According to r²SCAN+SOC, Fe3ZnCd2 [P4/mmm] has a magnetic moment per atom of 1.33 μB per atom.
At the PBEsol level, PdCoB<sub>2</sub> [Amm2] shows a bulk modulus B of 273 GPa.
At the r²SCAN level, Sc4Rh3Ir [Im-3m] shows a magnetic moment per atom of 0.00 μB per atom.
At the r²SCAN level, InIrY<sub>2</sub>C [P4/mmm] shows an electronic density of states N(E<sub>F</sub>) with SO coupling of 0.45 per eV per atom.
At the r²SCAN level, PbLi<sub>2</sub>S<sub>3</sub> [Imm2] shows a theoretical density of 3.833 g/cm^3, a mean nearest-neighbour (NN) spacing of 2.428 Å, an a-axis length of 4.043 Å, a lattice parameter b of 12.10 Å and an average of the 4 shortest interatomic distances from the Pb site of 2.520 Å.
According to r²SCAN, Au<sub>5</sub>Pd<sub>5</sub>Ca<sub>2</sub> [Pmmm] has a (ρλ)_max (worst transport axis) of 22.7 ×10⁻¹⁶ Ω m².
According to MS-B86bl, Ge2Mg2SeTe3 [P3m1] has a D(E) averaged from about 0.2 eV below to about 0.2 eV above E<sub>F</sub> of 0.175 states/eV per atom.
At the r²SCAN+rVV10 level, K2Pd3PtSe6 [R-3m] shows a mean atomic volume of 24.7 Å³/atom.
At the r²SCAN level, Zn<sub>2</sub>V<sub>6</sub>C [P-62m] shows a density of states at the Fermi level of 0.81 per eV per atom.
According to HSE06, neutral argon in an interstitial position in PdTi<sub>8</sub>Si<sub>2</sub>Sb<sub>4</sub> [C2] (30-atom simulation cell) has a D(E) averaged from about 0.4 eV below to about 0.4 eV above E<sub>F</sub> of 0.535 states/eV per atom.
At the r²SCAN level, Ti2Pd5Pt5 [C2/m] shows an electronic density of states N(E<sub>F</sub>) with SO coupling of 0.73 per eV per atom.
According to r²SCAN+rVV10, AlH5 [P2/m] has an average net Bader charge per Al atom of 2.39 e and an average net Bader charge per H atom of -0.48 e.
At the HSE06 level, TiZr<sub>4</sub>ScGe<sub>4</sub> [P4/m] shows a mean atomic volume of 18.9 Å³/atom.
At the r²SCAN level, Y<sub>5</sub>AsSe<sub>4</sub> [Immm] shows a magnetic moment per atom of 0.00 μB per atom.
According to LDA, GaBAsSb [Cc] (remark: doubtful: the gap is so narrow that the bands may be inverted) has a m<sub>h</sub>* (harmonic average over directions) of 0.133 m₀.
According to r²SCAN+rVV10, orthorhombic BaMgSnSb2 [Cmc21, no. 36] (temp. 300 K) (remark: metallic, and in good metals electrons carry most of the heat; the lattice part leaves out scattering by electrons, so may be too high) has a single-grain lattice thermal conductivity κ<sub>l</sub> (a axis, 100 nm grain) of 1.2 W m-1 K-1, a lattice thermal conductivity along the b axis within a single 100 nm grain of 0.85 W m-1 K-1 and a c-axis κ<sub>ph</sub> within one 100 nm crystallite of 0.69 W m-1 K-1.
According to r²SCAN+rVV10, Ta<sub>3</sub>Te<sub>2</sub> [I4/mmm] has a mean atomic volume of 22.3 Å³/atom.
According to r²SCAN with HSE06 band edges, chlorine at the oxygen position in BiLuO<sub>3</sub> [C2/c] (8f site at (0.17, 0.46, 0.37)) has a (0/+) thermodynamic transition level above the valence band edge of 3.20 eV and a (0/+) thermodynamic transition level below the conduction band edge of 0.90 eV.
According to r²SCAN, an isolated Si solute atom in rock-salt TiC [Fm-3m] (remark: it replaces Ti) has a dissolution energy at saturation of 3.09 eV and a volume change of -3.2 Å³ per solute atom.
According to r²SCAN, MoHf<sub>4</sub>S [C2/m] has a (ρλ)_max (worst transport axis) of 30.1 ×10⁻¹⁶ Ω m².
At the HSE06 level, C<sub>4</sub>H<sub>5</sub>LiO<sub>2</sub> (20-1) [C2/c] (H (out of H<sub>3</sub>CO) termination above HC, H, C, H<sub>2</sub>CO (out of H<sub>3</sub>CO) and LiC, from the bulk band edges) shows a surface IP of 6.91 eV.
According to r²SCAN with HSE06 band edges, Mg on Ge's site in MgGeN2 [I-42d] (remark: further charges may be stable) has an emission FWHM at 300 K for electron capture in charge state -1 of 0.50 eV.
At the r²SCAN+rVV10 level, Y<sub>2</sub>CaTe<sub>4</sub> [P2/m] shows a heat capacity per unit mass at constant volume and 298 K of 0.233 J g⁻¹ K⁻¹.
At the r²SCAN level, Rh<sub>3</sub>MgSi<sub>7</sub> [R-3c] shows an absorptive part ε<sub>2</sub> of the interband dielectric function averaged from 800 to 2500 nm of 16.
According to r²SCAN, Be<sub>2</sub>RuNi<sub>2</sub>Th [Cmmm] has a shear elastic modulus of 85 GPa and a Young's modulus of 216 GPa.
According to r²SCAN, a molybdenum divacancy (V<sub>Mo</sub>–V<sub>Mo</sub>) in molybdenite (MoS<sub>2</sub>) [P6<sub>3</sub>/mmc] (remark: v_Mo–v_Mo(-1) can rearrange into a lower defect; v_Mo–v_Mo can rearrange into a lower defect; the host may rearrange around v_Mo–v_Mo(-1)) has an E<sub>b</sub> ((V<sub>Mo</sub>–V<sub>Mo</sub>)[−] formed from V<sub>Mo</sub>[−] + V<sub>Mo</sub>[0], positive = bound) of 2.57 eV.
At the HSE06 level, NpZn<sub>2</sub>Ba<sub>3</sub>O<sub>9</sub> [P-3m1] shows a calculated E<sub>gap</sub> of 0.00 eV.
At the r²SCAN+D3(BJ)-ATM level, ZnGa<sub>2</sub>GeO<sub>6</sub> [R3] (remark: without LO-TO splitting) shows an ω<sub>max</sub>(Γ) of 708 1/cm.
According to r²SCAN+rVV10, BeZn<sub>4</sub>S<sub>5</sub> [I-4] has a shear elastic modulus of 41 GPa and a Young's modulus of 105 GPa.
At the RS-DDH level, CdBa<sub>2</sub>B<sub>2</sub>O<sub>6</sub> [C2/m] ([010] axis strained uniaxially by +2%) shows a calculated smallest direct gap of 6.215 eV.
According to r²SCAN, Ta<sub>3</sub>HfC<sub>2</sub> [P-3m1] has an imaginary part of the interband dielectric function averaged over 800–2500 nm of 36.7, a ⟨σ<sub>abs</sub>⟩/V over the 700–1350 nm band for a small sphere in H₂O of 5.47 μm² per μm³ and a ⟨σ<sub>abs</sub>⟩/V over the 400–700 nm band for a small sphere in H₂O of 13.6 μm² per μm³.
At the r²SCAN level, AuPt<sub>3</sub>Sr<sub>2</sub>Si<sub>4</sub> [P-4m2] shows a volume-specific absorption cross-section σ<sub>abs</sub>/V of a small sphere in H₂O (400–700 nm) of 29 μm²/μm³ and a volume-specific absorption cross-section σ<sub>abs</sub>/V of a small sphere in H₂O (700–1350 nm) of 5.0 μm²/μm³.